Calculations on Na3GdI2Br4 in C2, no. 5 with r2SCAN meta-GGA (remark: the magnetic order is undecided) yield a total magnetic moment of 7.0 μB per formula unit.
Calculations on Tl2VCS in P-6m2, no. 187 with r2SCAN+rVV10 (remark: doubtful; another spin order may be lower) yield a total magnetic moment of 0.98 μB per formula unit.
Calculations on V4SiTe4 in Pbam, no. 55 with r2SCAN+rVV10 yield a total magnetic moment of 0.00 μB per formula unit.
Calculations on Ag2Ir2O7 in Fd-3m, no. 227 with r2SCAN meta-GGA yield a total magnetic moment of 0.81 μB per formula unit.
With r2SCAN+U, we obtain for CoTiO3 in R-3 (remark: in its own antiferromagnetic order) a total magnetic moment of 0.00 μB per formula unit.
With r2SCAN+U, we obtain for NaNiRuO4 in Pmc21 a total magnetic moment of 0.99 μB per formula unit.
Calculations on CrIr5 in Cmmm, no. 65 with HSE12 yield a total magnetic moment of 0.92 μB per formula unit.
With DFT (PBE), we obtain for Li4SnSb3 in P4/mmm, no. 123 a total magnetic moment of 0.00 μB per formula unit.
With DFT (PBE), we obtain for MnFeAs2O6 in Cm, no. 8 (remark: another spin order may be lower) a total magnetic moment of 8.50 μB per formula unit.
Calculations on Li2GeO3 in Cmc21, no. 36 with r2SCAN meta-GGA yield a total magnetic moment of 0.00 μB per formula unit.
Calculations on MgPtCd4 in F-43m, no. 216 with r2SCAN meta-GGA yield a total magnetic moment of 0.00 μB per formula unit.
Calculations on TeCl2 in Pnn2 with r2SCAN+D4 yield a total magnetic moment of 0.00 μB per formula unit.
Calculations on BaSr3Si2O8 in P-1, no. 2 with r2SCAN meta-GGA yield a total magnetic moment of 0.00 μB per formula unit.
Calculations on Sc2TiBiO6 in R3, no. 146 with DFT (PBE) (remark: another spin order may be lower) yield a total magnetic moment of 1.0 μB per formula unit.
Calculations on Cs2CoCl4F2 in I4/mmm, no. 139 with DFT (PBEsol) (remark: another spin order may be lower) yield a total magnetic moment of 0.98 μB per formula unit.
With r2SCAN meta-GGA, we obtain for ScIrFeB2 in I-4m2, no. 119 (remark: another spin order may be lower) a total magnetic moment of 2.29 μB per formula unit.